Within DFT-r2SCAN, orthorhombic SrAuSn4 (#63) is found to have a unit cell volume (24 atoms) of 664.8 Å³.
cubic Hf3ZrCN3 (#221) was studied in DFT (LDA), where its cell volume V (8 atoms) equals 91.67 Å³.
Within vdW-DF, tetragonal CaF2 (#136) is found to have a unit cell volume of 99.41 Å³, a number of formula units Z of 2 and a volume per atom of 16.57 Å³.
Within PET-MAD-S 1.6 (machine-learned potential), CaZn2Sb2 (P-3m1) is found to have a unit cell volume of 127.3 Å³ and a number of atoms in the cell of 5.
NbPt (Pmma) was studied in DFT-PBEsol, where its cell volume V (Z = 2) equals 63.50 Å³.
Within PBE+U, Li2MgNiF7 (Imma) is found to have a unit cell volume (44 atoms) of 507.8 Å³.
Within PET-OMat-S (machine-learned potential), tetragonal NbAl3 (#123) is found to have a conventional cell volume of 67.42 Å³ and a number of formula units Z of 1.
hexagonal Ta3Te4 (#176) was studied in DFT-r2SCAN, where its unit cell volume equals 366.1 Å³ and its number of formula units Z equals 2.